DFT results

[r²SCAN] CS5Y5 [C2/m]: stiffness matrix element C11 = 168 GPa, stiffness matrix element C12 = 35.3 GPa, stiffness matrix element C13 = 46.8 GPa, stiffness matrix element C22 = 209 GPa, stiffness matrix element C23 = 30.5 GPa, stiffness matrix element C33 = 168 GPa
[r²SCAN] antifluorite Mg2Ge [Fm-3m], -1% biaxial strain in the (111) plane: V/N = 21.0 Å³/atom
[r2SCAN+U+rVV10 shifted to the HSE06 gap] Cl6MnSr2 [P21/c]: photon energy hν at the 1 per micron onset of direct absorption = 5.59 eV, theoretical excess of the optical onset over the energy gap = 0.38 eV, photon energy hν at the 10 per micron onset of direct absorption = 6.74 eV, direct absorption coefficient at 589 nm = 0.00 per μm, ideal solar conversion efficiency of a 0.5 micron thick PV cell without phonon-assisted absorption = 0.0 %
[PBE0] SSb2Se2 [C2/m]: median ħω of optical transitions = 3.324 eV